Q: What does r²SCAN give for D019 Ti3In (T/K = 300)?
A: The cubic forces at classical thermal displacements percent of harmonic is 13, the four phonon percent of heat carrying phonons scattering is 4 and the tunnelling percent of conductivity is 2.

Q: What does r²SCAN give for Sr3Mg4Pd4 (Immm, orthorhombic)?
A: The unscreened plasma energy of free electrons is 3.95 eV, the least unscreened plasma energy over polarisations is 3.11 eV, the lowest plasmon is 6.85 eV, the plasmonic quality −ε1/ε2 at 633 nm is 0.79, the sunlight absorbed by an opaque piece is 34 % and the daylight through a 10 nm film is 39 %.

Q: What does GGA-PBEsol give for Ta2NbIr (P4/mmm, tetragonal)?
A: The lowest optical phonon at the zone centre (negative if imaginary) is 104.0 cm⁻¹.

Q: What does r²SCAN give for CuAuZn2 (I-4m2, tetragonal)?
A: The mean interband ε2 from 800 to 2500 nm is 31.

Task: estimate the r2SCAN shifted to the HSE06 gap result for NaPTeO5 (P-1, triclinic).
Answer: refractive index at 589 nm (at 28° from c) 1.75, refractive index at 589 nm (at 13° from b) 1.89 and refractive index at 589 nm (at 48° from a) 1.92

Q: What does r2SCAN+D3(BJ) give for InGa2Te3 (C2/m, monoclinic)?
A: The mean electron mass is 0.26 electron masses.

Q: What does r2SCAN + spin-orbit coupling give for electron transport in LuOI (lutetium oxide iodide) (P4/nmm, tetragonal)?
A: The Seebeck coefficient at 600 K (doping 1e+18 per cm³) is -724 μV/K, the Seebeck coefficient at 600 K (doping 1e+19 per cm³) is -526 μV/K, the Seebeck coefficient at 600 K (doping 1e+20 per cm³) is -328 μV/K and the Seebeck coefficient at 600 K (doping 1e+21 per cm³) is -132 μV/K.

Task: estimate the HSE result for LuAg6ScSb4S12 (R3, rhombohedral).
Answer: calculated band gap 1.91 eV

Q: What does r²SCAN give for Sc2GaGe (Amm2, orthorhombic)?
A: The plasma frequency is 3.62 eV, the rms Fermi velocity is 3.95 ×10⁵ m/s, the resistivity times mean free path is 15.5 ×10⁻¹⁶ Ω m², the lowest plasma frequency is 2.17 eV, the highest plasma frequency is 4.95 eV and the resistivity times mean free path along best axis is 8.34 ×10⁻¹⁶ Ω m².

Q: What does r2SCAN+rVV10 give for Zn11Sn3Ge4Sb2Te10 (I-4m2)?
A: The energy of formation is -0.35 eV per atom.

Task: estimate the r²SCAN result for ZrO2 (zirconium(IV) oxide) (C2/m, monoclinic).
Answer: nearest neighbours (Zr–O) 1.93 Å

Task: estimate the r²SCAN result for ZrMn2Al5 (I4/mmm).
Answer: bulk modulus 100 GPa

Task: estimate the r²SCAN result for NiCu5Ga2 (Pbam, orthorhombic).
Answer: field gradient Vzz (Ni) -3.46 ×10²¹ V/m², field gradient's asymmetry (Ni) 0.02, quadrupole coupling size (Ni) 13.6 MHz, highest NQR line (Ni) 6.78 MHz, field gradient Vzz (Ga) 1.52 ×10²¹ V/m² and field gradient's asymmetry (Ga) 0.15

Q: What does r2SCAN+U give for LuYCr2O8 (F222, orthorhombic)?
A: The electrons per atom (filled shells, Cr 3d) is 3.9, the band centre from the valence band top (filled shells, Cr 3d) is -4.97 eV, the electrons per atom (filled shells, O 2p) is 4.8 and the band centre from the valence band top (filled shells, O 2p) is -4.11 eV.

Q: What does r2SCAN+rVV10 give for Rb6I2BrCl3 (C2/m, monoclinic)?
A: The energy of formation is -2.02 eV per atom.

Task: estimate the r2SCAN+rVV10 result for Na3Sr3GaAs4 (P63mc).
Answer: energy of formation -1.01 eV per atom

Task: estimate the r2SCAN + spin-orbit coupling result for hole-type charge carriers in marcasite-type ruthenium ditelluride (Pnnm, orthorhombic) (remark: The undoped crystal's own electrons and holes change the coefficient by 10 μV/K or more up to 10¹⁸ per cm³ at 600 K and up to 10¹⁹ at 900 K, and the second set's often at heavier doping and lower temperature too. Those values hang on the gap, and on giving electrons and holes the same relaxation time. r2SCAN usually makes a gap too narrow. HSE06 gives these bands a gap of 0.97 eV).
Answer: Seebeck coefficient at 600 K (doping 1e+18 per cm³) 342 μV/K, Seebeck coefficient at 600 K (doping 1e+19 per cm³) 338 μV/K, Seebeck coefficient at 600 K (doping 1e+20 per cm³) 165 μV/K and Seebeck coefficient at 600 K (doping 1e+21 per cm³) 78 μV/K

Task: estimate the r²SCAN result for Ca5Ge2P6 (Pbam).
Answer: energy above hull 49 meV/atom, cohesive energy 3.96 eV/atom and density 3.03 g/cm³

Task: estimate the MACE-MPA-0 (machine-learned potential) result for HfPt2Au (P4/mmm, tetragonal).
Answer: lowest optical phonon at the zone centre (negative if imaginary) 85.89 cm⁻¹

Q: What does TM give for Se incorporated on the Ta sublattice (SeTa) (site 2 of 2) in 6R-tantalum disulphide (1 out of 8) (remark: doubtful: it includes the strain energy of another functional's geometry)?
A: The substitution energy is 4.64 eV.

Q: What does r²SCAN give for ZrCr5P3 (P2_1/m, monoclinic)?
A: The shear modulus is 102 GPa, the Young's modulus is 245 GPa, the Poisson ratio is 0.20, the density is 6.16 g/cm³, the hydrostatic bulk modulus is 136 GPa and the universal anisotropy index is 0.21.

Task: estimate the r²SCAN result for Ca3Mg9Zn2 (Immm, orthorhombic).
Answer: colour CIELAB (L*) 90, colour CIELAB (a*) 1, colour CIELAB (b*) 4 and colour CIELAB (C*) 4

Q: What does r2SCAN+U give for BaMnWO6 (P312, trigonal)?
A: The magnetisation is 0.27 T.

Task: estimate the r2SCAN+rVV10 result for CsBaAs (Pnma, orthorhombic).
Answer: mean Bader charge (Cs) 0.64 e, mean Bader charge (Ba) 1.24 e and mean Bader charge (As) -1.88 e

Task: estimate the r²SCAN result for BaMgPd2Zn2 (P-3m1, trigonal) ((11-20) biaxial strain, ε = +1%).
Answer: lattice constant a 4.454 Å, lattice constant c 7.659 Å, density 6.442 g/cm³, mean distance to the nearest neighbour 2.772 Å, shortest distance from Pd to its first shell of neighbours 2.554 Å and longest distance from Pd to its first shell of neighbours 2.909 Å

Q: What does r²SCAN give for InGa2AlSb4 (R3m, rhombohedral)?
A: The volume is 30.5 Å³ per atom.

Task: estimate the GGA-PBEsol result for MoRh2Al (P4/mmm, tetragonal).
Answer: elastic constant C44 174.0 GPa, Drude plasma energy (mean over directions) 5.204 eV, Drude plasma energy (in the basal plane) 5.332 eV, Drude plasma energy (along c) 4.940 eV, resistivity times mean free path, ρλ (mean over directions) 13.28 10⁻¹⁶ Ω m² and resistivity times mean free path, ρλ (in the basal plane) 12.57 10⁻¹⁶ Ω m²

Task: estimate the r²SCAN result for Ta2Nb5Sn (I4/mmm).
Answer: states at Fermi level with spin-orbit coupling 1.06 per eV per atom

Q: What does r2SCAN+rVV10 give for Pd3As2S8 (P-3m1, trigonal)?
A: The distance to the next valence band is 0.00 eV.

Task: estimate the DFT-LDA result for beta-TiCu3.
Answer: reflectance at 589 nm 52.16 %, refractive index at 589 nm 2.990, extinction coefficient at 589 nm 3.014, refractive index at 193 nm 1.511 and extinction coefficient at 193 nm 1.857

Q: What does r2SCAN shifted to the HSE06 gap give for Cu2Ti3P6TeO24 (R3, rhombohedral)?
A: The calculated onset above band gap is 0.01 eV, the onset of direct absorption at 10 per μm is 2.35 eV, the direct absorption at 589 nm is 0.00 per μm and the efficiency of an ideal solar cell 0.5 μm thick by direct absorption is 18.9 %.

Q: What does HSE give for Ti substituting for V in VMo3 (Fm-3m) (1 in 8)?
A: The substitution energy is 0.08 eV.